Calculated properties

Q: What does r²SCAN+rVV10 give for trigonal Bi3Li8SbTl4 (space group P-3m1)?
A: The unit cell volume (16 atoms) is 358.7 Å³.

Task: estimate the PET-MAD-S 1.6 (machine-learned potential) result for monoclinic BiGe2SbSe6 (space group Cm).
Answer: unit cell volume (20 atoms) 508.9 Å³

Q: What does PBE give for La3Rh3SnSb2 (space group Amm2)?
A: The unit cell volume is 424.2 Å³, the number of atoms in the cell is 18 and the volume per atom is 23.57 Å³.

Task: estimate the PET-OMAD-S (machine-learned potential) result for orthorhombic MoSi2 (space group Cmcm).
Answer: unit cell volume 160.8 Å³, number of atoms in the cell 12 and volume per atom 13.40 Å³

Q: What does PBEsol give for trigonal AlAs3Ga5N3 (space group P3m1)?
A: The unit cell volume is 197.2 Å³ and the number of atoms in the cell is 12.

Task: estimate the PBEsol result for tetragonal InSn2Zr (space group P4/mmm).
Answer: unit cell volume (4 atoms) 91.44 Å³

Q: What does PET-MAD-S 1.6 (machine-learned potential) give for trigonal C12Ge2PbSi9 (space group P3m1)?
A: The unit cell volume (24 atoms) is 268.7 Å³.

Q: What does PBEsol give for Ba3Zr2O7 (space group I4/mmm)?
A: The unit cell volume (24 atoms) is 380.1 Å³.

Q: What does LDA give for K2NiF4-type Ba2O4Zr?
A: The unit cell volume (14 atoms) is 226.9 Å³.

Q: What does r²SCAN give for monoclinic As4MoTa (space group P2/m)?
A: The unit cell volume is 210.3 Å³, the number of atoms in the cell is 12 and the volume per atom is 17.52 Å³.

Q: What does HSE06 give for cubic Ba3OSi (space group Pm-3m)?
A: The unit cell volume is 153.5 Å³ and the number of atoms in the cell is 5.

Q: What does AM05 give for monoclinic ScSe2Y (space group Cm)?
A: The unit cell volume is 172.2 Å³ and the number of formula units Z is 2.